ordered Mg<sub>0.75</sub>Hg<sub>0.25</sub>O in No. 65, negative charge carriers (e⁻)
functional: HSE06 + SOC
Seebeck coefficient at 900 K (doping 1e+18 per cm³): -472 μV/K
Seebeck coefficient at 900 K (doping 1e+19 per cm³): -277 μV/K
Seebeck coefficient at 900 K (doping 1e+20 per cm³): -111 μV/K

antifluorite Li<sub>2</sub>O, negative charge carriers (e⁻)
functional: HSE06 + SOC
Seebeck coefficient at 900 K (doping 1e+18 per cm³): -648 μV/K
Seebeck coefficient at 900 K (doping 1e+19 per cm³): -450 μV/K
Seebeck coefficient at 900 K (doping 1e+20 per cm³): -256 μV/K
Seebeck coefficient at 900 K (doping 1e+21 per cm³): -96 μV/K

Cs<sub>2</sub>F<sub>6</sub>Pd in No. 225, negative charge carriers (e⁻)
functional: HSE06 + SOC
Seebeck coefficient at 900 K (doping 1e+18 per cm³): -813 μV/K
Seebeck coefficient at 900 K (doping 1e+19 per cm³): -615 μV/K
Seebeck coefficient at 900 K (doping 1e+20 per cm³): -416 μV/K
Seebeck coefficient at 900 K (doping 1e+21 per cm³): -216 μV/K

AsNbSi in No. 129, negative charge carriers (e⁻)
functional: HSE06 + SOC
Seebeck coefficient at 900 K (doping 1e+18 per cm³): -16 μV/K
Seebeck coefficient at 900 K (doping 1e+19 per cm³): -16 μV/K
Seebeck coefficient at 900 K (doping 1e+20 per cm³): -19 μV/K
Seebeck coefficient at 900 K (doping 1e+21 per cm³): -37 μV/K